DFT (r2SCAN) predicts that NpScLaO6 in P-31c has an energy above the convex hull of 15 meV/atom, an E_coh of 6.77 eV/atom, a density of 6.36 g/cm^3 and a formation energy E_f calculated with spin–orbit coupling (SOC) of -3.537 eV/atom.
DFT (r2SCAN) predicts that Ba2Zn4SnGe3 in P-4m2 has an interband contribution to ε2 at 0.5 eV of 54, an interband contribution to ε2 at 0.75 eV of 23, an interband contribution to ε2 at 1 eV of 13, an interband contribution to ε2 at 1.25 eV of 8.3, an interband contribution to ε2 at 1.5 eV of 9.8 and an interband contribution to ε2 at 2 eV of 20.
DFT (r2SCAN) gives Mn2Co2IrPtGa2 in P-4m2 an interband contribution to ε2 at 0.5 eV of 38, an interband contribution to ε2 at 0.75 eV of 22, an interband contribution to ε2 at 1 eV of 15, an interband contribution to ε2 at 1.25 eV of 13, an interband contribution to ε2 at 1.5 eV of 14 and an interband contribution to ε2 at 2 eV of 14.
hybrid DFT (HSE06) gives Cs2VI3F in Immm (+3% uniaxial strain along [010], other dimensions held) (remark: without LO-TO splitting) a top zone-centre optical mode of 232 cm^-1.
r2SCAN+U gives the (100) surface plane of V3O7 (trivanadium heptoxide) in C2/c (remark: with the H2O split) an adsorption energy of H2O at a cation site of -0.65 eV.
r2SCAN+rVV10 gives AgUSe3 in R-3 an energy above the convex hull of 59 meV/atom, an E_coh of 4.37 eV/atom, a density of 7.33 g/cm^3 and a formation energy E_f calculated with spin–orbit coupling (SOC) of -0.937 eV/atom.
hybrid DFT (HSE06) predicts that Nb3WCN2 in Imm2 has an E_form of -0.75 eV/atom.
r2SCAN+U gives Pu3SrTl2O12 in P-1 a number of 5f electrons per plutonium atom in filled states of 4.7, a normalized first moment of the occupied Pu 5f projected density of states about the VBM of -2.05 eV, a number of 2p electrons per oxygen atom in filled states of 4.5 and a normalized first moment of the occupied O 2p projected density of states about the VBM of -2.45 eV.
DFT (r2SCAN) predicts that TlYB2O6 in R-3 has a volume per atom of 11.7 Å3/atom.
hybrid DFT (HSE06) predicts that MnZn2H5 in Imm2 has a theoretical VBM–CBM gap of 2.55 eV.
r2SCAN+rVV10 gives amorphous Te-Ga (11 at.% Ga, balance Te) (remark: a learned potential made the glass) a density of 5.612 g/cm^3, a modulus of elasticity of 19.963 GPa, a ⟨CN⟩ of 2.505, a bond length averaged over all bonds of 2.779 Å and a per-atom formation energy of 0.011 eV/atom.
DFT (r2SCAN) predicts that LaB6/O-terminated diamond(001) has an areal energy density of the interface of -1.78 J/m2.
DFT (r2SCAN) gives Ga5Ni2Ba in Immm a modulus of rigidity of 48.6 GPa, a modulus of elasticity of 118 GPa, a Poisson's ratio (μ) of 0.22, a density of 6.89 g/cm^3, a bulk modulus B of 66.7 GPa and a Ranganathan–Ostoja-Starzewski anisotropy index of 0.32.
DFT (r2SCAN) gives RhBa2N2 in I4/mmm a number of 5p electrons per barium atom in filled states of 6.0, an occupied Ba 5p band center relative to the Fermi level of -13.14 eV, a number of 4d electrons per rhodium atom in filled states of 7.7, an occupied Rh 4d band center relative to the Fermi level of -2.99 eV, a number of 2p electrons per nitrogen atom in filled states of 4.3 and an occupied N 2p band center relative to the Fermi level of -2.88 eV.
DFT (r2SCAN) gives GeSi15 in P1 a hole effective mass at 12° from [1−1−1] of 0.31 m_e, a hole effective mass at 19° from [110] of 0.32 m_e and a hole effective mass at 15° from [101] of 0.33 m_e.
r2SCAN+rVV10 gives ZrHf3Se8 in R-3m a modulus of rigidity of 18.0 GPa, a modulus of elasticity of 45.8 GPa, a Poisson's ratio (μ) of 0.27, a density of 6.70 g/cm^3, a bulk modulus B of 26.8 GPa and a Ranganathan–Ostoja-Starzewski anisotropy index of 10.
r2SCAN+rVV10 gives Bi2In2Ca in P63/mmc an E_form of -0.42 eV/atom.
DFT (PBEsol) predicts that Zn2Pb2PBi2Sb in P1 has an E_form of 0.13 eV/atom.
DFT (r2SCAN) gives Ag4Mg3 in R-3 a Mg–Ag nearest-neighbor distance of 2.83 Å and a nearest-neighbour Ag–Ag distance of 2.85 Å.
DFT (r2SCAN) predicts that VCr2 in I4/mmm has a compression modulus of 113 GPa.
HSE06+D3 predicts that H (hydrogen) in Pa-3 (at 2 GPa) (remark: doubtful: two programs disagree under rVV10) has a lowest optical phonon frequency at Γ (imaginary shown as negative) of 94.64 cm^-1.
DFT (r2SCAN) gives SrNiIn5 in P4/mmm a L* of 87, an a* coordinate in CIELAB color space of -1, a CIELAB yellow-blue coordinate b* of 1 and a colour coordinate C* (CIELAB) of 1.
DFT (r2SCAN) predicts that CuBaAs2O7 in P21/c has a net magnetization of 0.00 μB per atom.
DFT (r2SCAN) predicts that La10Sn3P3 in P-62m has a mean Bader atomic volume of lanthanum of 27.1 Å^3, a mean Bader atomic volume of tin of 39.6 Å^3 and a mean Bader atomic volume of phosphorus of 32.3 Å^3.
DFT (r2SCAN) predicts that a substitutional Mg atom adjacent to a substitutional N atom in C (carbon) in Fd-3m has a ΔE relative to the closest pair (lowest found, q = -1, d = 2.52 Å) of 3.03 eV, a ΔE relative to the closest pair (lowest found, q = -1, d = 2.95 Å) of 3.08 eV and a ΔE relative to the closest pair (lowest found, q = -1, d = 3.56 Å) of 3.35 eV.
DFT (r2SCAN) gives Cl (chlorine) in Cmce an ion-clamped dielectric constant (r²SCAN) of 4.00.
SevenNet-0 (machine-learned potential) gives SnSiC in P-3m1 (-3% uniaxial strain along [1-100]) a lowest optical phonon frequency at Γ (imaginary shown as negative) of 55.31 cm^-1.
DFT (r2SCAN) gives Sn at the Si position in VSr3Si2O8 in P-3m1 (1 in 6) a net spin magnetic moment per cell of 9 Bohr magnetons and a highest spin magnetic moment among all atomic sites of 2.289 Bohr magnetons.
hybrid DFT (HSE06) gives La3As2S in P-3m1 an E_form of -2.03 eV/atom.
DFT (PBEsol) gives Sc6CuAuIn4 in I4/mmm an E_form of -0.52 eV/atom.
DFT (r2SCAN) gives Na3CrTi2S6 in C2/m a volume per atom of 18.1 Å3/atom.
DFT (r2SCAN) predicts that CoKO2 in P4/nmm (-1% biaxial strain in the (001) plane) (remark: not the ground state) has a lowest optical phonon frequency at Γ (imaginary shown as negative) of 101.1 cm^-1.